DFT results

Within PET-MAD-S 1.6 (machine-learned potential), Sc5GeTe4 (I4/m) is found to have a unit cell volume of 493.3 Å³, a number of atoms in the cell of 20 and a volume per atom of 24.66 Å³.
Within PET-OMat-S+D3(BJ) (machine-learned potential), Cd4MgSe5 (Cm) is found to have a unit cell volume of 561.7 Å³ and a number of formula units Z of 2.
Ga2Ca5As6 (Pbam) was studied in r²SCAN, where its unit cell volume equals 620.9 Å³, its number of formula units Z equals 2 and its volume per atom equals 23.88 Å³.
Within MACE-MPA-0 (machine-learned potential), RhMo3 (Pm-3n) is found to have a unit cell volume of 123.1 Å³ and a number of atoms in the cell of 8.